{"formula": "Hf4Ir2Pd2Sn2SbAs", "sg": "Pm", "xc": "r²SCAN", "cell volume V [Å³]": 222.6, "number of formula units Z": 1, "volume per atom [Å³]": 18.55}
{"formula": "orthorhombic Y2CdN", "sg": "Cmcm", "xc": "r²SCAN", "cell volume V (16 atoms) [Å³]": 322.9, "volume per atom [Å³]": 20.18}
{"formula": "tetragonal CoRh3Si8", "sg": "P422", "xc": "SevenNet-l3i5 (machine-learned potential)", "cell volume V [Å³]": 164.2, "number of atoms in the cell": 12, "volume per atom [Å³]": 13.69}
{"formula": "monoclinic Na2MgMnF6", "sg": "P21/c", "xc": "r2SCAN+U", "cell volume V [Å³]": 237.2, "number of formula units Z": 2, "volume per atom [Å³]": 11.86}
{"formula": "rhombohedral Zn3S2Te", "sg": "R3m", "xc": "PET-OMAD-S (machine-learned potential)", "cell volume V (hexagonal axes) [Å³]": 396.1, "number of formula units Z": 3}
{"formula": "TaMo2C", "sg": "P63/mmc", "xc": "r2SCAN+SOC", "cell volume V [Å³]": 112.4, "number of formula units Z": 2, "volume per atom [Å³]": 14.05}
{"formula": "monoclinic Tl2Te", "sg": "C2/c", "xc": "r2SCAN+rVV10", "cell volume V (132 atoms) [Å³]": 4374}
{"formula": "orthorhombic NbW", "sg": "Imma", "xc": "r2SCAN+rVV10", "cell volume V (8 atoms) [Å³]": 132.9}
{"formula": "Sc2Pd6H", "sg": "P4/mmm", "xc": "r²SCAN", "cell volume V [Å³]": 127.7, "number of formula units Z": 1}
{"formula": "rhombohedral MgCr4Se8", "sg": "R3m", "xc": "GGA-PBE", "cell volume V (hexagonal axes) [Å³]": 836.4, "number of formula units Z": 3}
{"formula": "NiAsTe", "sg": "Pmn21", "xc": "HSE06", "cell volume V [Å³]": 114.7, "number of formula units Z": 2}
{"formula": "tetragonal ReGa3", "sg": "P42/mnm", "xc": "r²SCAN", "cell volume V (Z = 4) [Å³]": 294.2, "volume per atom [Å³]": 18.39}
{"formula": "orthorhombic SnGe3", "sg": "Cmcm", "xc": "LDA", "cell volume V (16 atoms) [Å³]": 405.7}
{"formula": "InGa3O6", "sg": "Pc", "xc": "GGA-PBEsol", "cell volume V [Å³]": 202.4, "number of atoms in the cell": 20}
{"formula": "NbCl3Br", "sg": "C2/m", "xc": "LDA", "cell volume V [Å³]": 448.8, "number of formula units Z": 4, "volume per atom [Å³]": 22.44}
{"formula": "monoclinic C6Cl4O2", "sg": "P21/c", "xc": "r2SCAN+D3(BJ)", "cell volume V [Å³]": 398.5, "number of atoms in the cell": 24, "volume per atom [Å³]": 16.60}
{"formula": "LaIrPbH2", "sg": "P63/mmc", "xc": "r²SCAN", "cell volume V (10 atoms) [Å³]": 163.5}
{"formula": "tetragonal NiZnGe", "sg": "P4/mbm", "xc": "r²SCAN", "cell volume V (12 atoms) [Å³]": 170.3}
{"formula": "hexagonal AgCoO2", "sg": "P63/mmc", "xc": "r2SCAN+U", "cell volume V [Å³]": 174.4, "number of atoms in the cell": 16}
{"formula": "monoclinic Cs6LaSc(AsO4)4", "sg": "P2/m", "xc": "r²SCAN", "cell volume V (28 atoms) [Å³]": 534.0, "volume per atom [Å³]": 19.07}
{"formula": "CaMgAl4", "sg": "F-43m", "xc": "OFR2", "cell volume V [Å³]": 471.2, "number of atoms in the cell": 24}
{"formula": "hexagonal W4AuGeC2", "sg": "P-6m2", "xc": "LDA", "cell volume V [Å³]": 106.2, "number of atoms in the cell": 8}
{"formula": "cubic As4SiS8", "sg": "F-43m", "xc": "r2SCAN+D4", "cell volume V [Å³]": 1134, "number of atoms in the cell": 52}
{"formula": "tetragonal KMnSe2", "sg": "I-4m2", "xc": "HSE06", "remark": "doubtful: it relaxed to a cell whose proportions differ from the given one's by over 8%", "cell volume V [Å³]": 220.3, "number of atoms in the cell": 8}
{"formula": "tetragonal Mg3STe2", "sg": "I-4m2", "xc": "GGA-PBEsol", "cell volume V [Å³]": 351.2, "number of atoms in the cell": 12, "volume per atom [Å³]": 29.27}
{"formula": "tetragonal KLiSe", "sg": "P4/nmm", "xc": "r2SCAN+rVV10", "cell volume V (Z = 2) [Å³]": 143.5, "volume per atom [Å³]": 23.92}
{"formula": "Sr4SnS5", "sg": "I4/mmm", "xc": "PET-OMAD-S (machine-learned potential)", "cell volume V [Å³]": 521.6, "number of atoms in the cell": 20}
{"formula": "orthorhombic In2Se3", "sg": "Cmc21", "xc": "r2SCAN+rVV10", "cell volume V (20 atoms) [Å³]": 522.0, "volume per atom [Å³]": 26.10}
{"formula": "rhombohedral Pb3CdS2Se2", "sg": "R-3m", "xc": "MACE-MPA-0 (machine-learned potential)", "cell volume V (hexagonal axes) [Å³]": 642.5, "number of formula units Z": 3}
{"formula": "trigonal VReS3Se", "sg": "P3m1", "xc": "HSE06+D3(BJ)", "cell volume V [Å³]": 95.38, "number of atoms in the cell": 6}
{"formula": "tetragonal MgPb2S2Se", "sg": "I4/mmm", "xc": "PET-OMAD-S (machine-learned potential)", "cell volume V (12 atoms) [Å³]": 288.8}
{"formula": "InAl3PAs3", "sg": "Pm", "xc": "GGA-PBEsol", "cell volume V (8 atoms) [Å³]": 187.5}